{"formula": "Sc2O3", "sg": "P-3m1", "xc": "DFT-HSE06", "cell volume V (Z = 1) [Å³]": 54.75, "volume per atom [Å³]": 10.95}
{"formula": "BeCd₃SeTe₃", "sg": "Pmm2, #25", "xc": "MS-PBEl", "cell volume V [Å³]": 243.0, "number of atoms in the cell": 8, "volume per atom [Å³]": 30.38}